Compound & Symmetry & Functional & Result \\
\hline
cubic titanium diphosphate & Pa3̄ & DFT (r2SCAN) & cell volume V 540.0 Å³; number of atoms in the cell 40 \\
barium orthoborate (Ba₃(BO₃)₂) & R3̄c & DFT (r2SCAN) & cell volume (hexagonal axes) 1061 Å³; number of atoms in the cell 66 \\
Ta₂TiSi₆ & C222 & DFT (r2SCAN) & conventional cell volume 257.0 Å³; number of atoms in the cell 18 \\
body-centered cubic molybdenum & - & DFT (PBEsol) & unit cell volume 30.69 Å³; number of atoms in the cell 2 \\
yttrium sesquioxide (Y₂O₃) & P4₂/mcm & DFT (PBE) & cell volume V 162.7 Å³; number of atoms in the cell 10; volume per atom 16.27 Å³ \\
Be₅WTa₃B₃ & P6̄m2 & DFT (r2SCAN) & cell volume (12 atoms) 119.5 Å³ \\
NaInS2 & R-3m & DFT (r2SCAN) & cell volume (hexagonal axes, Z = 3) 252.4 Å³ \\
Si₂GeO₆ & C222 & PBE+D3 & unit-cell volume 264.7 Å³; number of formula units Z 2; volume per atom 14.70 Å³ \\
LaCo2 & P6/mmm & DFT (r2SCAN) & cell volume V 59.25 Å³; number of formula units Z 1 \\
Ti₃TaCN₃ & P4mm & PET-OMat-S (machine-learned potential) & unit cell volume (8 atoms) 80.83 Å³ \\
NdFeSi3 & I4mm & DFT (r2SCAN) & unit cell volume 164.2 Å³; number of formula units Z 2 \\
Ge₂Si & I4/mmm & DFT (r2SCAN) & unit-cell volume 113.9 Å³; number of formula units Z 2 \\
Zr₃Te₂Se & Cmcm & HISS+SOC & volume of the unit cell 534.1 Å³; number of formula units Z 4 \\
HgAuS & C2/m & DFT (PBEsol) & cell volume V (Z = 4) 286.4 Å³; volume per atom 23.87 Å³ \\
AgLiLa₄Mg₆ & Fmm2 & r²SCAN+SOC & volume of the conventional unit cell 1313 Å³; number of atoms in the cell 48 \\
Ti₃NbSi₄ & Pmmm & PW91 & unit cell volume 120.5 Å³; number of formula units Z 1; volume per atom 15.06 Å³ \\